First-principles data

Formula	Symmetry	Method	Result
Ni3Bi2S2	C2/m	r2SCAN meta-GGA	volume of the unit cell (28 atoms) 515.2 Å³
tetragonal Pd<sub>3</sub>CaB	P4mm, #99	SevenNet-l3i5 (machine-learned potential)	volume of the unit cell (5 atoms) 79.56 Å³; volume per atom 15.91 Å³
cubic Pt<sub>6</sub>FeMn	Fm-3m, #225	DFT (PBE)	volume of the unit cell 481.6 Å³; number of formula units Z 4
monoclinic Al<sub>2</sub>InPAs<sub>2</sub>	Cm, #8	DFT (PBEsol)	volume of the unit cell 283.2 Å³; number of atoms in the cell 12
rhombohedral TcZnO<sub>3</sub>	R3c, #161	r2SCAN meta-GGA	volume of the unit cell (hexagonal axes) 319.2 Å³; number of atoms in the cell 30
orthorhombic SnBa	Cmcm, #63	revPBE	volume of the unit cell (8 atoms) 331.7 Å³
HfTiSe4	P21/m	MACE-MPA-0 (machine-learned potential)	volume of the unit cell 267.0 Å³; number of formula units Z 2
Pd2CuSn	Pmmn	r2SCAN meta-GGA	volume of the unit cell 122.7 Å³; number of atoms in the cell 8; volume per atom 15.34 Å³
monoclinic Ga<sub>4</sub>Ge<sub>3</sub>O<sub>12</sub>	C2/m, #12	HSE06 hybrid DFT	volume of the unit cell 388.4 Å³; number of atoms in the cell 38; volume per atom 10.22 Å³
Ca2La2Ir	P4/mmm	vdW-DF-C09	volume of the unit cell 175.9 Å³; number of formula units Z 1
cubic CaSrCs<sub>2</sub>Br<sub>6</sub>	Fm-3m, #225	MS0	volume of the unit cell (40 atoms) 1618 Å³
monoclinic Hg<sub>2</sub>Cu<sub>4</sub>SiGeS<sub>8</sub>	Pm, #6	r²SCAN+rVV10	volume of the unit cell 308.7 Å³; number of formula units Z 1; volume per atom 19.29 Å³